First-principles data

We ran r²SCAN with HSE06 band edges on a Si vacancy defect (Vac_Si) in HP3-SiS₂ (Δμ at the growth limit of lowest defect ΔHf) (remark: further charges may be stable) and found that its ΔHf (EF = E_VBM + Eg/2) is 2.27 eV.
We ran r²SCAN with HSE06 band edges on a H interstitial defect (Hᵢ) in tetragonal Ga₂Sr₃O₆ (I4/mmm) (Δμ at the growth limit of lowest defect ΔHf) and found that its ΔHf (EF = E_VBM + Eg/2) is 0.57 eV.
We ran r²SCAN with HSE06 band edges on a Tm atom occupying a Dy lattice site (Tm_Dy) in monoclinic Dy₂OS₂ (P2₁/c) (at (0.08, 0.14, 0.32), Wyckoff 4e, for the growth condition that minimizes the defect's E_f) and found that its ΔHf (EF = E_VBM + Eg/2) is 0.09 eV.
When a H interstitial defect (Hᵢ) in monoclinic Ga₂Ag₂Se₃S (C2) (Δμ at the growth limit of lowest defect ΔHf) is calculated with r²SCAN with HSE06 band edges, the ΔHf (EF = E_VBM + Eg/2) is 1.35 eV.
When P on Ge's site in GeSi3 (P-4m2) (in the growth that favours it most) is calculated with r²SCAN with HSE06 band edges (remark: further charges may be stable), the ΔHf (EF = E_VBM + Eg/2) is 0.26 eV.
We ran r²SCAN with HSE06 band edges on a Ge vacancy defect (Vac_Ge) in orthorhombic Cu₂GeS₃ (Imm2) (Δμ at the growth limit of lowest defect ΔHf) (remark: further charges may be stable) and found that its ΔHf (EF = E_VBM + Eg/2) is 2.73 eV.
We ran r²SCAN with HSE06 band edges on a C atom occupying an O lattice site (C_O) in 3R delafossite CuYO₂ (Δμ at the growth limit of lowest defect ΔHf) and found that its ΔHf (EF = E_VBM + Eg/2) is 8.50 eV.
When Sb on Ge's site in Cu2CdGeTe2Se2 (Fmm2) (in the growth that favours it most) is calculated with r²SCAN+rVV10 with HSE06 band edges, the ΔHf (EF = E_VBM + Eg/2) is 0.99 eV.